Computed values

Ga migration by the interstitial mechanism in CaF2 [Fm-3m] (fluorite-type, charge +3) was studied in r2SCAN meta-GGA (remark: r2SCAN's barrier changed by -0.60 eV from the smaller supercell to the larger, so it may not be converged in the cell's size), where its migration barrier for 3D percolation equals 1.65 eV.
Calcium interstitial migration in rutile TiO<sub>2</sub> (doubly positive) was studied in RPA+ on HSE06's orbitals (remark: The test that the top is a first-order saddle didn't settle; In earlier runs, with structures that HSE06 relaxed itself, its barrier was 1.40 eV, so r2SCAN's may not suit this or the later methods; this method missed its lab check), where its ΔE<sub>m</sub> ([0 0 1] direction) equals 1.37 eV.
Within r2SCAN meta-GGA, Br migration by the interstitial mechanism in BN [P63/mmc] (hexagonal, charge +1) is found to have a migration energy for two-dimensional diffusion in the (0 0 1) plane of 0.18 eV.
Y migration by the vacancy mechanism in Y2O3 (bixbyite, charge -3) was studied in CCSD(T) embedded in RPA+ (remark: not checked against measurements), where its E<sub>m</sub> (second-shortest jump, 3.53 Å) equals 3.01 eV.
Tin interstitial migration in α-quartz SiO<sub>2</sub> (net charge 0) was studied in r2SCAN meta-GGA (remark: r2SCAN's barrier changed by +0.57 eV from the smaller supercell to the larger, so it may not be converged in the cell's size; The lowest form's or the saddle's largest moves, in the smaller cell and then in HSE06, add up to over 0.8 Å, so HSE06's value is less sure), where its barrier to migration in the [0 0 1] direction equals 0.93 eV and its three-dimensional diffusion barrier (upper limit) equals 1.62 eV.
Within RPA+ on r2SCAN's orbitals, Sn migration by the interstitial mechanism in SiC (3C, charge +4) (remark: this method missed its lab check) is found to have a migration energy E<sub>m</sub> for 3D transport of 4.83 eV.
Magnesium interstitial migration in corundum-type Mg<sub>4</sub>Ta<sub>2</sub>O<sub>9</sub> (ion charge: 2, path: the easiest) was studied in r2SCAN on a learned potential's paths, where its migration barrier E<sub>m</sub> equals 2.14 eV.